DFT results

According to DFT (r2SCAN), barium gold indium oxide (Ba2AuInO4) (P4/mmm, tetragonal) has an electron mass (in the ab plane) of 0.50 m_e and an electron mass (along c) of 0.49 m_e.
According to DFT (r2SCAN), sodium yttrium tin sulfide (Na2Y2SnS6) (C2/m, monoclinic) has an electron mass (along a) of 0.50 m_e, an electron mass (along b) of 0.52 m_e and an electron mass (normal to the ab plane) of 6.7 m_e.
At the DFT (r2SCAN) level, sodium lanthanum bismuth oxide (Na2LaBiO4) (P2/m, monoclinic) shows an electron mass (along b) of 0.28 m_e, an electron mass (at 3° from the normal to the bc plane) of 0.71 m_e and an electron mass (at 3° from c) of 0.96 m_e.
According to r2SCAN+U+rVV10, SnV3Br8 (R-3m) has an electron mass (in the ab plane) of 2.6 m_e.
According to r2SCAN+rVV10, C8H8Br2CdN2S2 (P-1, triclinic) has an electron mass (at 5° from c) of 2.0 m_e, an electron mass (at 9° from the normal to the bc plane) of 5.2 m_e and an electron mass (at 18° from the normal to the ac plane) of 12 m_e.
At the r2SCAN+U level, aluminum vanadium oxide (AlVO3) (P1, triclinic) shows an electron mass (along a) of 1.5 m_e and an electron mass (along b) of 2.9 m_e.
According to DFT (r2SCAN), AcSb5O12 (R-3m, rhombohedral) has an electron mass (in the ab plane) of 1.2 m_e and an electron mass (along c) of 1.6 m_e.
According to DFT (r2SCAN), Tl3PbCu2F9 (C2/m) has an electron mass (at 13° from the normal to the bc plane) of 18 m_e, an electron mass (along b) of 23 m_e and an electron mass (at 13° from c) of 27 m_e.
At the DFT (r2SCAN) level, Cu2SiSe3 (Cc, monoclinic) shows an electron mass (at 9° from c) of 0.11 m_e, an electron mass (along b) of 0.17 m_e and an electron mass (at 9° from the normal to the bc plane) of 0.17 m_e.
At the r2SCAN+rVV10 level, indium tin chloride (InSnCl3) (R3c, rhombohedral) shows an electron mass (in the ab plane) of 0.89 m_e and an electron mass (along c) of 0.97 m_e.
At the r2SCAN+rVV10 level, NaBBr3 (P21/c, monoclinic) shows an electron mass (along b) of 0.65 m_e, an electron mass (at 17° from the normal to the ab plane) of 0.84 m_e and an electron mass (at 17° from a) of 2.8 m_e.
At the r2SCAN+rVV10 level, rubidium zinc tin chloride (Rb2ZnSnCl6) (P1, triclinic) shows an electron mass (at 19° from the normal to the ab plane) of 0.47 m_e, an electron mass (at 14° from [110]) of 1.4 m_e and an electron mass (at 13° from [1−11]) of 4.0 m_e.
According to r2SCAN+rVV10, C32H24N2O8Rh2 (C2/m, monoclinic) has an electron mass (along b) of 0.96 m_e.
According to r2SCAN+rVV10, C13H12Br2N4OZn (P-1, triclinic) has an electron mass (at 10° from [01−1]) of 2.5 m_e, an electron mass (at 32° from [011]) of 7.9 m_e and an electron mass (at 11° from a) of 21 m_e.
At the DFT (r2SCAN) level, Li8SiO6 (P63cm, hexagonal) shows an electron mass (in the ab plane) of 0.65 m_e and an electron mass (along c) of 0.66 m_e.
At the r2SCAN+rVV10 level, ordered CdTe0.5Se0.5 (P3m1, trigonal) shows an electron mass (in the ab plane) of 0.11 m_e and an electron mass (along c) of 0.10 m_e.